First-principles data

According to G0W0+BSE, LaBr2I [#63] (remark: doubtful) has a binding energy of the lowest direct exciton of 0.615 eV and a refractive index at 589 nm with excitons of 2.172.